trigonal Ba3Bi2RuO9 [P-3c1]; r2SCAN (remark: has imaginary modes); largest imaginary phonon frequency: -72 cm-1